We ran r2SCAN on Ti4Ge3Si (P21/m) and found that its superconducting critical temperature T_c at μ* = 0.10 is 0.00 K and its superconducting critical temperature T_c at μ* = 0.16 is 0.00 K.

When Ga2AlInAs3Sb (Cm) is calculated with PBEsol, the B_0 is 61 GPa.

We ran r²SCAN+U on Ba3FeSbO7 (I4mm) and found that its G is 56.4 GPa, its tensile modulus is 143 GPa, its Poisson's ratio is 0.27, its density ρ is 6.43 g cm⁻³, its bulk modulus is 96.6 GPa and its Ranganathan–Ostoja-Starzewski anisotropy index is 0.64.

When Mg4PtAg3 (P4/mmm) is calculated with r2SCAN, the single-crystal elastic constant C11 is 147 GPa, the single-crystal elastic constant C12 is 31.4 GPa, the single-crystal elastic constant C13 is 71.7 GPa, the single-crystal elastic constant C33 is 99.4 GPa, the single-crystal elastic constant C44 is 58.4 GPa and the single-crystal elastic constant C66 is 15.6 GPa.

When Sc4InAlN2 (P-6m2) is calculated with r2SCAN, the single-crystal elastic constant C11 is 222 GPa, the single-crystal elastic constant C12 is 61.0 GPa, the single-crystal elastic constant C13 is 51.0 GPa, the single-crystal elastic constant C33 is 227 GPa and the single-crystal elastic constant C44 is 73.9 GPa.

We ran HSE06 on Al5Nb3O12 (P-3c1) and found that its computed E_gap is 2.58 eV.

We ran r2SCAN on Y3AuC (Pnma) and found that its bare Drude plasma energy is 1.75 eV, its lowest principal unscreened plasma frequency is 1.40 eV, its lowest plasmon frequency is 13.29 eV, its solar absorptance at zero transmittance is 54 %, its visible light transmittance of a 10 nm film is 34 % and its width of the hyperbolic region is 0.00 eV.

We ran HSE06 on Cd3BeSe4 (P-43m) and found that its electronic dielectric constant is 6.03, its index of refraction is 2.46, its birefringence magnitude is 0.000, its below-bandgap Fresnel reflectance is 0.177 and its α_el is 30.0 Å³ per formula unit.

When Ti4MnRu5 (P4/mmm) is calculated with r2SCAN, the cell volume per atom is 14.3 Å³/atom.

When a Si–F defect pair (Si_Y–F_O) in cubic Y2O3 (Ia-3) is calculated with PBE0, the charge-state transition level (+3/+2) referenced to the VBM is 0.85 eV, the charge-state transition level (+2/0) referenced to the VBM is 4.67 eV, the charge-state transition level (0/-1) referenced to the VBM is 5.42 eV and the charge-state transition level (-1/-2) referenced to the VBM is 5.72 eV.

When CdZnS2 (P3m1) (+2% biaxial strain in the (0001) plane, other dimensions held) is calculated with r2SCAN, the computed E_gap is 1.81 eV.

When Y2CoWO6 (R-3) (non-spin-polarized) is calculated with LDA, the D(E) averaged from about 0.2 eV below to about 0.2 eV above E_F is 0.735 states/eV per atom.

When Ge3AsP2 (C2/m) is calculated with r²SCAN+rVV10 shifted to the HSE06 gap, the n_∞ is 3.41, the electronic dielectric constant is 11.6, the refractive index at a wavelength of 589 nm is 3.94, the Δn (long-wavelength limit) is 0.030, the refractive-index anisotropy at 589 nm is 0.374 and the direct absorption onset at α = 1 μm⁻¹ is 1.58 eV.

When AgCuCdSnSeS3 (P1) ((010) in-plane biaxial strain of +3%) is calculated with r²SCAN+D3(BJ)-ATM, the cell volume per atom is 23.7 Å³/atom.

When Cs4NaHf3H2F19 (P21/m) is calculated with r2SCAN, the energy above the convex hull is 0.0 meV/atom, the cohesive energy is 5.00 eV/atom, the density ρ is 4.92 g cm⁻³ and the heat of formation with spin-orbit effects included is -3.475 eV/atom.

When the Fe8Co3Ni (001) surface (P4/mmm) is calculated with r2SCAN, the γ_surf is 2.70 J m⁻².